r²SCAN gives Yb2AlSbO6 (space group I4/m, #87) a magnetic polarization J of 0.019 T and a spin polarization ratio at the Fermi level of -91 %.

r²SCAN gives Sr2Y3Sn4 (space group P21/c, #14) a magnetic polarization J of 0.039 T and a spin polarization ratio at the Fermi level of 24 %.

r²SCAN gives CoNi4Pt7 (space group P-1) a magnetic polarization J of 0.58 T and a spin polarization ratio at the Fermi level of -60 %.

r2SCAN+rVV10 predicts that Tl3RuBr6 (space group P21/c) has a magnetic polarization J of 0.038 T.

r²SCAN predicts that Na2Mg2IO6 (space group C2/m, #12) has a magnetic polarization J of 0.086 T and a spin polarization ratio at the Fermi level of 48 %.

r²SCAN gives Ca2RhTiO6 (space group P21/c, #14) a magnetic polarization J of 0.10 T and a spin polarization ratio at the Fermi level of -100 %.

r2SCAN+U+rVV10 gives KZnCrCl6 (space group P-31c, #163) a magnetic polarization J of 0.15 T.

r2SCAN+U+rVV10 gives Ti3PoCl7 (space group P3m1, #156) a magnetic polarization J of 0.12 T.

r2SCAN+U gives Mn2P3O10 (space group P-1, #2) a magnetic polarization J of 0.46 T.

r2SCAN+U gives KMnCl3·2H2O (space group P-1, #2) a magnetic polarization J of 0.33 T.

r²SCAN predicts that PaNi2H6 (space group P6/mmm) has a magnetic polarization J of 0.25 T and a spin polarization ratio at the Fermi level of 66 %.

r²SCAN predicts that Ba4Ag2N (space group P21/m, #11) has a magnetic polarization J of 0.013 T and a spin polarization ratio at the Fermi level of -20 %.